Computed values

BeCdSi$_2$P$_4$ (I$\bar{4}$, no. 82), carriers: holes, per-atom: 0.1
functional: r²SCAN
superconducting temperature with 0.1 holes per atom in r2SCAN: 8.1 K
superconducting temperature by anisotropic theory with 0.1 holes per atom in r2SCAN: 8.7 K
electron-phonon coupling λ with 0.1 holes per atom in r2SCAN: 0.73
logarithmic mean energy of the phonons that couple with 0.1 holes per atom in r2SCAN: 19.9 meV